{"formula": "AuPClF3", "sg": "Pnma", "xc": "r2SCAN+rVV10 shifted to the HSE06 gap", "refractive index n (λ → ∞)": 1.84, "ε_inf": 3.39, "refractive index at a wavelength of 589 nm": 1.89, "static electronic birefringence": 0.078, "birefringence at 589 nm": 0.071, "Abbe number (ν_d)": 23}
{"formula": "C₁₂H₁₃ClN₂OS", "sg": "No. 2", "xc": "r2SCAN+rVV10 shifted to the HSE06 gap", "refractive index n (λ → ∞)": 1.78, "ε_inf": 3.18, "refractive index at a wavelength of 589 nm": 1.83, "static electronic birefringence": 0.135, "birefringence at 589 nm": 0.150, "Abbe number (ν_d)": 24}
{"formula": "HfInCuS₃", "sg": "No. 11", "xc": "r2SCAN shifted to the HSE06 gap", "refractive index n (λ → ∞)": 2.88, "ε_inf": 8.28, "refractive index at a wavelength of 589 nm": 3.22, "static electronic birefringence": 0.123, "birefringence at 589 nm": 0.202, "photon energy hν at the 1 per micron onset of direct absorption [eV]": 1.86}
{"formula": "C₁₁H₁₀BrN₃O", "sg": "No. 2", "xc": "r2SCAN+rVV10 shifted to the HSE06 gap", "refractive index n (λ → ∞)": 1.81, "ε_inf": 3.27, "refractive index at a wavelength of 589 nm": 1.86, "static electronic birefringence": 0.447, "birefringence at 589 nm": 0.511, "Abbe number (ν_d)": 21}
{"formula": "CaNb₂O₁₁P₂", "sg": "No. 15", "xc": "r2SCAN shifted to the HSE06 gap", "refractive index n (λ → ∞)": 1.92, "ε_inf": 3.67, "refractive index at a wavelength of 589 nm": 1.97, "static electronic birefringence": 0.037, "birefringence at 589 nm": 0.048, "Abbe number (ν_d)": 23}
{"formula": "GeO", "sg": "Pbcm", "xc": "r2SCAN+rVV10 shifted to the HSE06 gap", "refractive index n (λ → ∞)": 2.32, "ε_inf": 5.37, "refractive index at a wavelength of 589 nm": 2.43, "static electronic birefringence": 0.183, "birefringence at 589 nm": 0.211, "Abbe number (ν_d)": 15, "measured": "GeO (amorphous): refractive index = 1.78"}
{"formula": "Cs4V2O3S4", "sg": "Pnma", "xc": "r2SCAN+rVV10 shifted to the HSE06 gap", "refractive index n (λ → ∞)": 2.06, "ε_inf": 4.23, "refractive index at a wavelength of 589 nm": 2.19, "static electronic birefringence": 0.256, "birefringence at 589 nm": 0.361, "Abbe number (ν_d)": 8.3}
{"formula": "AgBiS2", "sg": "C2/c", "xc": "r2SCAN shifted to the HSE06 gap", "refractive index n (λ → ∞)": 3.21, "ε_inf": 10.3, "refractive index at a wavelength of 589 nm": 3.94, "static electronic birefringence": 0.253, "birefringence at 589 nm": 0.624, "photon energy hν at the 1 per micron onset of direct absorption [eV]": 1.95}
{"formula": "AuCuKBr₆", "sg": "No. 1", "xc": "r2SCAN+rVV10 shifted to the HSE06 gap", "refractive index n (λ → ∞)": 2.22, "ε_inf": 4.91, "refractive index at a wavelength of 589 nm": 2.83, "static electronic birefringence": 0.758, "birefringence at 589 nm": 1.836, "photon energy hν at the 1 per micron onset of direct absorption [eV]": 2.01}
{"formula": "C₂H₆KO₆P", "sg": "No. 14", "xc": "r2SCAN+rVV10 shifted to the HSE06 gap", "refractive index n (λ → ∞)": 1.55, "ε_inf": 2.39, "refractive index at a wavelength of 589 nm": 1.56, "static electronic birefringence": 0.065, "birefringence at 589 nm": 0.067, "Abbe number (ν_d)": 68}
{"formula": "BaIrF6", "sg": "R-3m", "xc": "r2SCAN shifted to the HSE06 gap", "refractive index n (λ → ∞)": 1.67, "ε_inf": 2.77, "refractive index at a wavelength of 589 nm": 1.76, "static electronic birefringence": 0.068, "birefringence at 589 nm": 0.078, "photon energy hν at the 1 per micron onset of direct absorption [eV]": 2.23}
{"formula": "CuK₂P₃S₉", "sg": "No. 14", "xc": "r2SCAN+rVV10 shifted to the HSE06 gap", "refractive index n (λ → ∞)": 2.18, "ε_inf": 4.75, "refractive index at a wavelength of 589 nm": 2.28, "static electronic birefringence": 0.058, "birefringence at 589 nm": 0.083, "Abbe number (ν_d)": 15}
{"formula": "CuLaPI", "sg": "No. 166", "xc": "r2SCAN+rVV10 shifted to the HSE06 gap", "refractive index n (λ → ∞)": 3.01, "ε_inf": 9.05, "refractive index at a wavelength of 589 nm": 3.89, "static electronic birefringence": 0.053, "birefringence at 589 nm": 0.197, "photon energy hν at the 1 per micron onset of direct absorption [eV]": 1.80}
{"formula": "FrRb2Ag3P2", "sg": "R-3m", "xc": "r2SCAN+rVV10 shifted to the HSE06 gap", "refractive index n (λ → ∞)": 2.64, "ε_inf": 6.97, "refractive index at a wavelength of 589 nm": 3.24, "static electronic birefringence": 0.089, "birefringence at 589 nm": 0.373, "photon energy hν at the 1 per micron onset of direct absorption [eV]": 1.93}
{"formula": "InMn₃Cs₄Cl₁₂", "sg": "No. 229", "xc": "r2SCAN+U+rVV10 shifted to the HSE06 gap", "refractive index n (λ → ∞)": 1.91, "ε_inf": 3.64, "refractive index at a wavelength of 589 nm": 1.95, "photon energy hν at the 1 per micron onset of direct absorption [eV]": 1.27, "theoretical E_onset − E_g [eV]": 0.33, "photon energy hν at the 10 per micron onset of direct absorption [eV]": 3.24}
{"formula": "O1-CoO₂", "sg": "No. 164", "xc": "r2SCAN+U+rVV10 shifted to the HSE06 gap", "refractive index n (λ → ∞)": 2.85, "ε_inf": 8.12, "refractive index at a wavelength of 589 nm": 3.20, "static electronic birefringence": 0.691, "birefringence at 589 nm": 0.871, "photon energy hν at the 1 per micron onset of direct absorption [eV]": 2.71}
{"formula": "SnAlCaH", "sg": "No. 156", "xc": "r2SCAN shifted to the HSE06 gap", "refractive index n (λ → ∞)": 3.60, "ε_inf": 12.9, "refractive index at a wavelength of 589 nm": 4.88, "static electronic birefringence": 0.449, "birefringence at 589 nm": 0.919, "photon energy hν at the 1 per micron onset of direct absorption [eV]": 1.66}
{"formula": "FePbRbBr₅", "sg": "No. 15", "xc": "r2SCAN+U+rVV10 shifted to the HSE06 gap", "refractive index n (λ → ∞)": 1.89, "ε_inf": 3.56, "refractive index at a wavelength of 589 nm": 1.95, "static electronic birefringence": 0.038, "birefringence at 589 nm": 0.042, "Abbe number (ν_d)": 18}
{"formula": "C₄H₄N₆O₄", "sg": "No. 14", "xc": "r2SCAN+rVV10 shifted to the HSE06 gap", "refractive index n (λ → ∞)": 2.05, "ε_inf": 4.22, "refractive index at a wavelength of 589 nm": 2.33, "static electronic birefringence": 0.981, "birefringence at 589 nm": 1.467, "photon energy hν at the 1 per micron onset of direct absorption [eV]": 2.63}
{"formula": "BaSrZnWO6", "sg": "F-43m", "xc": "r2SCAN shifted to the HSE06 gap", "refractive index n (λ → ∞)": 2.11, "ε_inf": 4.46, "refractive index at a wavelength of 589 nm": 2.17, "Abbe number (ν_d)": 27, "photon energy hν at the 1 per micron onset of direct absorption [eV]": 4.71, "theoretical E_onset − E_g [eV]": 0.19}
{"formula": "AuNiF₆", "sg": "No. 148", "xc": "r2SCAN+U shifted to the HSE06 gap", "refractive index n (λ → ∞)": 2.02, "ε_inf": 4.08, "refractive index at a wavelength of 589 nm": 2.23, "static electronic birefringence": 0.204, "birefringence at 589 nm": 0.383, "photon energy hν at the 1 per micron onset of direct absorption [eV]": 2.33}
{"formula": "Pb2(PO4)I", "sg": "P21/c", "xc": "r2SCAN shifted to the HSE06 gap", "refractive index n (λ → ∞)": 2.10, "ε_inf": 4.43, "refractive index at a wavelength of 589 nm": 2.19, "static electronic birefringence": 0.102, "birefringence at 589 nm": 0.128, "Abbe number (ν_d)": 18}
{"formula": "RhYSr₃O₆", "sg": "No. 167", "xc": "r2SCAN shifted to the HSE06 gap", "refractive index n (λ → ∞)": 2.03, "ε_inf": 4.12, "refractive index at a wavelength of 589 nm": 2.08, "static electronic birefringence": 0.110, "birefringence at 589 nm": 0.123, "Abbe number (ν_d)": 30}
{"formula": "C3H2AgN3O2", "sg": "P21/c", "xc": "r2SCAN+rVV10 shifted to the HSE06 gap", "refractive index n (λ → ∞)": 1.93, "ε_inf": 3.74, "refractive index at a wavelength of 589 nm": 2.04, "static electronic birefringence": 0.483, "birefringence at 589 nm": 0.550, "photon energy hν at the 1 per micron onset of direct absorption [eV]": 2.87}
{"formula": "Rh₂S₂BrCl", "sg": "No. 8", "xc": "r2SCAN+rVV10 shifted to the HSE06 gap", "refractive index n (λ → ∞)": 2.92, "ε_inf": 8.51, "refractive index at a wavelength of 589 nm": 3.41, "static electronic birefringence": 0.542, "birefringence at 589 nm": 0.669, "photon energy hν at the 1 per micron onset of direct absorption [eV]": 2.20}
{"formula": "Co₃K₈O₈", "sg": "No. 12", "xc": "r2SCAN+U shifted to the HSE06 gap", "refractive index n (λ → ∞)": 1.70, "ε_inf": 2.88, "refractive index at a wavelength of 589 nm": 1.75, "static electronic birefringence": 0.196, "birefringence at 589 nm": 0.234, "Abbe number (ν_d)": 18}
{"formula": "Pb₂Rb₂Te₂S", "sg": "No. 12", "xc": "r2SCAN shifted to the HSE06 gap with spin–orbit coupling", "refractive index n (λ → ∞)": 2.86, "ε_inf": 8.17, "refractive index at a wavelength of 589 nm": 2.75, "static electronic birefringence": 0.492, "birefringence at 589 nm": 0.503, "photon energy hν at the 1 per micron onset of direct absorption [eV]": 1.15}
{"formula": "SrBaO₂", "sg": "No. 123", "xc": "r2SCAN shifted to the HSE06 gap", "refractive index n (λ → ∞)": 1.88, "ε_inf": 3.52, "refractive index at a wavelength of 589 nm": 1.92, "static electronic birefringence": 0.000, "birefringence at 589 nm": 0.000, "Abbe number (ν_d)": 31}
{"formula": "AlCdCuS₃", "sg": "No. 8", "xc": "r2SCAN shifted to the HSE06 gap", "refractive index n (λ → ∞)": 2.37, "ε_inf": 5.61, "refractive index at a wavelength of 589 nm": 2.54, "static electronic birefringence": 0.063, "birefringence at 589 nm": 0.064, "photon energy hν at the 1 per micron onset of direct absorption [eV]": 2.25}
{"formula": "C9H7N3", "sg": "P-1", "xc": "r2SCAN+rVV10 shifted to the HSE06 gap", "refractive index n (λ → ∞)": 1.94, "ε_inf": 3.77, "refractive index at a wavelength of 589 nm": 2.16, "static electronic birefringence": 0.850, "birefringence at 589 nm": 1.275, "photon energy hν at the 1 per micron onset of direct absorption [eV]": 2.87}
{"formula": "K2FePuO6", "sg": "Fm-3m", "xc": "r2SCAN+U shifted to the HSE06 gap", "refractive index n (λ → ∞)": 2.51, "ε_inf": 6.28, "refractive index at a wavelength of 589 nm": 2.85, "photon energy hν at the 1 per micron onset of direct absorption [eV]": 2.58, "theoretical E_onset − E_g [eV]": 0.03, "photon energy hν at the 10 per micron onset of direct absorption [eV]": 2.69}
{"formula": "SnCd₃S₂F₆", "sg": "No. 12", "xc": "r2SCAN shifted to the HSE06 gap", "refractive index n (λ → ∞)": 1.90, "ε_inf": 3.60, "refractive index at a wavelength of 589 nm": 1.96, "static electronic birefringence": 0.147, "birefringence at 589 nm": 0.157, "Abbe number (ν_d)": 20}